At the r²SCAN level, ScTaRu [Cmcm, orthorhombic] shows a DOS(E_F) (with SOC) of 0.82 per eV per atom and a cohesive energy including spin-orbit coupling of 6.30 eV atom⁻¹. According to r²SCAN+rVV10, C12H9NO4 [P-1, triclinic] has a calculated bandgap of 2.97 eV. According to r²SCAN, a disordered solid solution of BaTi0.524Zr0.476O3 [Pm-3m, cubic] has an average first-neighbour Zr–O interatomic distance of 2.10 Å and an average first-neighbour Ti–O interatomic distance of 2.02 Å. At the r²SCAN level, Y6P2Sb3As [Cm] shows a mean atomic volume of 26.5 Å^3/atom. According to r²SCAN+rVV10 with HSE06 band edges, Te vacancy in Sn3TeSe8 [R-3m] has a no. of unpaired e⁻ (charge +2) of 0.00, a no. of unpaired e⁻ (charge +1) of 1 and a no. of unpaired e⁻ (charge 0) of 0.00. At the r²SCAN level, LaNiRhGaAs [P4/nmm, tetragonal] shows an Im ε_inter at ħω = 0.5 eV of 62, an Im ε_inter at ħω = 0.75 eV of 35, an Im ε_inter at ħω = 1 eV of 23, an Im ε_inter at ħω = 1.25 eV of 16, an Im ε_inter at ħω = 1.5 eV of 17 and an Im ε_inter at ħω = 2 eV of 15. At the r²SCAN+rVV10 level, TlScTe2 [R-3m] shows an energy above hull (E_hull) of 0.0 meV/atom, a cohesive energy of 3.97 eV atom⁻¹, a crystal density of 6.73 g cm⁻³ and a ΔE_f with SOC of -1.040 eV atom⁻¹. At the mBEEF level, InCu3 [P-6m2] shows an average Fermi velocity of 9.298 10⁵ m/s.